First-principles data

tetragonal BaTiO3 [P4mm] was studied in rigid-ion Morse (force field) (remark: doubtful), where its unit-cell volume (Z = 1) equals 64.13 Å³ and its volume per atom equals 12.83 Å³.
Within r²SCAN, Ga2NiMg [Fm-3m, #225] is found to have a unit-cell volume of 230.9 Å³ and a number of atoms in the cell of 16.
Mg3S2Se [Cm] was studied in MACE-MPA-0 (machine-learned potential), where its unit-cell volume equals 589.0 Å³, its number of atoms in the cell equals 24 and its volume per atom equals 24.54 Å³.
AlGaNSb [R3m, #160] was studied in rev-vdW-DF2, where its unit-cell volume (hexagonal axes, Z = 3) equals 222.7 Å³.
Within GGA-PBEsol, PbFe5 [P-3m1, #164] is found to have a unit-cell volume of 78.14 Å³, a number of atoms in the cell of 6 and a volume per atom of 13.02 Å³.
Ga3InAs2Sb2 [Pm, #6] was studied in PET-OMat-S (machine-learned potential), where its unit-cell volume (8 atoms) equals 228.4 Å³.
Within PET-OMat-S (machine-learned potential), NbScLi2Na2N4 [Pm, #6] is found to have a unit-cell volume of 121.8 Å³ and a number of formula units Z of 1.
MnCuSrGe2 [C2, #5] was studied in PET-OMat-S (machine-learned potential) (remark: not the ground state), where its unit-cell volume equals 581.2 Å³ and its number of formula units Z equals 6.
Within rVV10, Zr2TiTe6 [R-3] is found to have a unit-cell volume (hexagonal axes, Z = 3) of 817.8 Å³.
Within HSE, AlZn4 [C2/m, #12] is found to have a unit-cell volume (10 atoms) of 155.0 Å³ and a volume per atom of 15.50 Å³.
marcasite-type ruthenium diantimonide was studied in r²SCAN, where its unit-cell volume equals 128.9 Å³ and its number of atoms in the cell equals 6.
MgAl2Se4 [R-3m] was studied in GGA-PBE, where its unit-cell volume (hexagonal axes) equals 558.0 Å³ and its number of formula units Z equals 3.
Within r2SCAN+U, Sc7IrMo8O32 [P1] is found to have a unit-cell volume (48 atoms) of 555.8 Å³.
GaPt [Pm-3m, #221] was studied in PET-MAD-S 1.6 (machine-learned potential), where its unit-cell volume (2 atoms) equals 29.65 Å³ and its volume per atom equals 14.82 Å³.
Within GGA-PBE, Ni2CoPtGe2Si2 [Pm, #6] is found to have a unit-cell volume of 109.4 Å³, a number of atoms in the cell of 8 and a volume per atom of 13.68 Å³.
Within r²SCAN, LiNaH2S2 [Pm, #6] is found to have a unit-cell volume of 101.2 Å³ and a number of formula units Z of 1.